First-principles data

LiAc2RuO6 [C2/m] by r2SCAN -> magnetic ordering temperature in the mean-field approximation 65 K, paramagnetic Curie temperature θp -174 K, magnon bandwidth 21 meV, maximum magnon propagation speed 13 km/s